DFT results

IrNiO6Te [P-31c, #163], for T = 600 K
functional: r²SCAN+U
lattice thermal conductivity: 4.4 W/(m K)
isotopically pure lattice thermal conductivity: 4.5 W/(m K)
lattice thermal conductivity in 100 nm grains: 3.3 W/(m K)
lattice thermal diffusivity: 1.3 mm²/s
isochoric heat capacity: 3.44 MJ/(m³ K)
heat capacity weighted anharmonic linewidth percent of frequency: 3.1

Bi2CuKO2S2 [P-4m2, #115]
functional: HSE06+D3(BJ)
calculated band gap: 1.90 eV

LaO12Y7 [I212121, #24]
functional: r²SCAN
electronic permittivity: 3.79
ionic permittivity: 9.66
refractive index: 1.95
birefringence: 0.006
reflectance below the gap: 0.103
electronic polarisability: 35.3 Å³ per formula unit

FeCu2Al4 [I4/mmm], (101) surface, 11.5 Å film
functional: mTASK
density of states within about 0.2 eV of the Fermi level: 0.396 states/eV per atom